Calculated properties

r2SCAN+rVV10 gives PaSiTe (I4/mmm) a magnetic moment per formula unit of 0.00 μB. PBEsol+U gives AmCl3 (P63/m) a magnetic moment per formula unit of 5.98 μB.